crystal & space group & method & result \\
\hline
Pt$_{8}$CuAg$_{3}$Ga$_{4}$ & Immm & PET-OMAD-S (machine-learned potential) & unit cell volume 471.4 Å³; number of atoms in the cell 32 \\
Mg2HgZnSeTe3 & P1 & r2SCAN & unit cell volume 496.5 Å³; number of formula units Z 2 \\
AgAuGeO$_{2}$ & C2/c & r2SCAN & volume of the conventional unit cell 319.7 Å³; number of formula units Z 4 \\
In2B4N3P3 & Amm2 & PBE+D3(BJ) & cell volume (24 atoms) 363.0 Å³ \\
magnesium nitride (Mg$_{3}$N$_{2}$) & R-3c & SevenNet-0 (machine-learned potential) & volume of the conventional unit cell (hexagonal axes, Z = 6) 367.1 Å³ \\
ZrCo2 & Fd-3m & AM05 & volume of the unit cell 315.4 Å³; number of atoms in the cell 24; volume per atom 13.14 Å³ \\
6H-rubidium magnesium chloride & - & r2SCAN+rVV10 & unit cell volume (30 atoms) 750.6 Å³ \\
HfZrVSe6 & P312 & r2SCAN+rVV10 & cell volume (Z = 1) 214.5 Å³ \\
UIrPtSi2 & P4/nmm & r2SCAN & unit cell volume (Z = 2) 170.2 Å³ \\
YInS$_{3}$ & Pnma & PET-OMat-S (machine-learned potential) & cell volume 450.0 Å³; number of formula units Z 4; volume per atom 22.50 Å³ \\
ordered Si$_{0.5}$Ge$_{0.5}$ & Cc & PBEsol & unit cell volume (32 atoms) 680.7 Å³ \\
Rh2Co2Hg2AlGa & P-4m2 & PBEsol & unit cell volume 114.4 Å³; number of formula units Z 1 \\
KMgAlH6 & P312 & HSE06 & conventional cell volume (Z = 1) 118.5 Å³; volume per atom 13.17 Å³ \\
MAX-phase Zr$_{2}$InN & - & r2SCAN & cell volume V (Z = 2) 139.8 Å³; volume per atom 17.47 Å³ \\
SrFI & P4/nmm & PBEsol & volume of the unit cell (Z = 2) 156.8 Å³; volume per atom 26.13 Å³ \\
ordered Mg$_{2}$Sn$_{0.5}$Si$_{0.5}$O$_{4}$ & F-43m & rigid-ion Morse (force field) & unit cell volume 603.1 Å³; number of atoms in the cell 56 \\